Calculated properties

* monoclinic RbTlPuCl6 (Cc, No. 9): r²SCAN+U energy of formation -1.95 eV/atom
* Ag4Zn (Immm): DFT-r2SCAN energy of formation -0.01 eV/atom
* monoclinic Na3Ce2TiSe6 (C2/m, No. 12): r²SCAN+rVV10 energy of formation -1.73 eV/atom
* hexagonal Na2AgAuTe2 (P-6m2, No. 187): DFT-r2SCAN energy of formation -0.62 eV/atom
* trigonal RbScSnCl6 (P312, No. 149): r²SCAN+rVV10 energy of formation -2.03 eV/atom
* orthorhombic Cu2ZnGeSTe3 (Amm2, No. 38): DFT-r2SCAN energy of formation -0.26 eV/atom
* tetragonal Au4CuIn4 (I-42m, No. 121): DFT-r2SCAN (remark: doubtful: this method may have relaxed the cell to another structure than the given one) energy of formation -0.18 eV/atom
* orthorhombic Hf6ZnIn5 (Cmmm, No. 65): DFT-r2SCAN energy of formation -0.24 eV/atom